DFT results

r2SCAN+rVV10 gives α-W(100) grown on ZnO(101̄0) a shortest nearest-neighbor distance across the interface of 2.02 Å and an interface dipole (ID) of -0.23 eV.
r2SCAN+rVV10 gives MoSe₂(0001) grown on InPO₄(001) a shortest nearest-neighbor distance across the interface of 2.77 Å.
r2SCAN+rVV10 predicts that Pn-3m Cu2O(110) on I4/mmm SnF4(001) has a shortest nearest-neighbor distance across the interface of 1.88 Å and an interface dipole (ID) of -2.67 eV.
r2SCAN+rVV10 predicts that CuAl₂(110) grown on SrMg₂Bi₂(0001) has a shortest nearest-neighbor distance across the interface of 2.77 Å.
r2SCAN+rVV10 predicts that Hf(101̄0) grown on CsAgO(100) has a shortest nearest-neighbor distance across the interface of 2.04 Å and an interface dipole (ID) of 2.09 eV.
r2SCAN+rVV10 gives P6/mmm ThIr5(10-10) on R-3m CdCN2(01-12) a shortest nearest-neighbor distance across the interface of 2.13 Å and an interface dipole (ID) of -0.17 eV.
r2SCAN+rVV10 predicts that ZrNi₃(101̄0) grown on GaSe(0001) (P6₃/mmc) has a shortest nearest-neighbor distance across the interface of 2.34 Å and an interface dipole (ID) of -0.39 eV.
r2SCAN+rVV10 predicts that Si(111) grown on InGaO₃(0001) has a shortest nearest-neighbor distance across the interface of 1.70 Å.
r2SCAN+rVV10 predicts that hexagonal Co(101̄0) grown on tetragonal ZrO₂(001), fit 2 has a shortest nearest-neighbor distance across the interface of 1.88 Å and an interface dipole (ID) of 0.180 eV.
r2SCAN+rVV10 predicts that WB(001) grown on HgCdTe₂(001) [zincblende (100)] has a shortest nearest-neighbor distance across the interface of 2.47 Å and an interface dipole (ID) of 0.29 eV.
r2SCAN+rVV10 predicts that cubic NbN(100) grown on cubic CuI(110) has a shortest nearest-neighbor distance across the interface of 1.93 Å and an interface dipole (ID) of -0.798 eV.
r2SCAN+rVV10 predicts that P6/mmm LaCu2(10-10) on P63mc ZnS(10-10) [4H polytype] has a shortest nearest-neighbor distance across the interface of 2.58 Å and an interface dipole (ID) of -1.74 eV.